amorphous silicon-nitrogen-oxygen (40 at.% Si, 40 at.% N and 20 at.% O), Fe on the Si site (FeSi) | HSE06 hybrid DFT (remark: this method failed its lab check in oxides; a learned potential made the glass) | CTL standard deviation across sites, (0/-1), relative to E_VBM 0.19 eV | CTL standard deviation across sites, (-1/-2), relative to E_VBM 0.49 eV
C2H6N2O (P2_12_12_1, no. 19) | r²SCAN+rVV10 | principal EFG component V_zz at the O site 20.3 ×10²¹ V/m² | asymmetry parameter of the electric field gradient at O 0.75 | magnitude of C_Q(O) 12.6 MHz | highest ν_NQR(O) 3.47 MHz
RhRuTiSc (P4mm, no. 99) | r2SCAN meta-GGA | magnitude of C_Q(Ti) 1.23 MHz | highest ν_NQR(Ti) 0.263 MHz | principal EFG component V_zz at the Ru site 3.07 ×10²¹ V/m² | asymmetry parameter of the electric field gradient at Ru 0.00 | magnitude of C_Q(Ru) 34.1 MHz | highest ν_NQR(Ru) 10.2 MHz
Li5NBr2 (Immm), +2.25% shear strain between [010] and [100] | r2SCAN meta-GGA | frequency of the lowest Γ-point optical mode (negative values denote imaginary frequencies) 80.43 cm-1
H2ICl2 (C2/c, no. 15) | r²SCAN+rVV10 | principal EFG component V_zz at the H site 2.20 ×10²¹ V/m² | asymmetry parameter of the electric field gradient at H 0.02 | magnitude of C_Q(H) 0.152 MHz | highest ν_NQR(H) 0.115 MHz | principal EFG component V_zz at the I site 114 ×10²¹ V/m² | asymmetry parameter of the electric field gradient at I 0.36
Bi3O3S (R-3, no. 148) | r2SCAN meta-GGA | ε_2 at 3 eV excluding the intraband (Drude) term 3.7 | ε_2 at 5 eV excluding the intraband (Drude) term 9.0
YFeNi4 (Cmmm) | r2SCAN meta-GGA | fractional change in magnetic moment per fractional change in volume 0.68 | incompressibility K 154 GPa
Cu3Nd3Sb4 (I-43d, no. 220) | r2SCAN meta-GGA | magnitude of C_Q(Sb) 233 MHz | highest ν_NQR(Sb) 69.8 MHz
CaMgAu4Zn2 (R-3m) | r2SCAN meta-GGA | product of resistivity and electron mean free path along the least favourable axis 19.9 ×10⁻¹⁶ Ω m²
ordered InP0.75As0.25 (P3m1, no. 156) | PBEsol+D3(BJ) | frequency of the lowest Γ-point optical mode (negative values denote imaginary frequencies) 36.05 cm-1
amorphous Te0.36As0.34Ge0.3 | r²SCAN+rVV10 (remark: a learned potential made the glass) | density 5.23 g/cm³
Sc4As3Te (P63/mmc) | r2SCAN meta-GGA (remark: metallic, and in good metals electrons carry most of the heat) | Pugh's ductility index (B/G) 1.49 | longitudinal wave speed c_L 5.63 km/s | transverse speed of sound 3.35 km/s | average elastic wave velocity v_m 3.71 km/s | characteristic Debye temperature Θ 396 K | κ_L,min 0.88 W m-1 K-1
MoV2N3 (R32, no. 155) | DFT-LDA | frequency of the lowest Γ-point optical mode (negative values denote imaginary frequencies) 331.7 cm-1
MnScCsCl6 (P312, no. 149), on the lattice of CsScMnBr6 | HSE06+BSE | lowest direct exciton binding energy 1.850 eV | lowest bright exciton energy 3.307 eV | n at 589 nm including e–h interaction 1.676
CuGd2CsS4 (Cmcm, no. 63) | r²SCAN+rVV10 | average spin moment per Gd atom including induced moments 7 Bohr magnetons
a-Al0.7Ti0.3O1.41N0.16/4H-SiC interface | r²SCAN with hybrid band edges (remark: a learned potential made the glass) | valence-band edge of 4H-SiC above that of Al0.7Ti0.3O1.41N0.16 2.074 eV